Calculated properties

| Crystal | Space group | Functional | Volume [Å³/atom] |
|---|---|---|---|
| ScGeSi | Cmcm, #63 | DFT-r2SCAN | 18 |
| BaCu3Sb2 | C2/m, #12 | DFT-r2SCAN | 22 |
| Cs3CeNp3S8 | R-3m | r2SCAN+rVV10 | 32 |
| SiC2H4F4 | P-1, #2 | r2SCAN+rVV10 | 11 |